According to r2SCAN+rVV10, ScPt2Si [Cmcm] has a magnetic moment of 0.00 μB per formula unit.

At the r2SCAN+rVV10 level, K₂Au₃ [Immm] shows a magnetic moment of 0.00 μB/formula unit.

According to PBE, L10 NiFe [P4/mmm] has a magnetic moment per formula unit of 3.18 μB.

According to r²SCAN, In4C4PH12F13 [R3m] has a magnetic moment of 0.00 μB/formula unit.

At the HSE06 level, Sr₂Lu₆O₁₁ [Cmcm] shows a net moment of 0.00 μB per formula unit.

According to r²SCAN, La₈Pt₃Au₃ [R32] has a total magnetic moment per formula unit of 0.00 μB.

According to LDA, MnVCo₆Al₄ [I4/mmm] (remark: another spin order may be lower) has a net magnetic moment per formula unit of 5.92 μB.

At the LDA+SOC level, TiAu₂Cu [P4/mmm] shows a total magnetic moment of 0.11 μB/formula unit.